r²SCAN+rVV10 gives ZrSe2Cl2 [No. 12] an electron effective mass averaged in the layer plane of 0.51 m_0.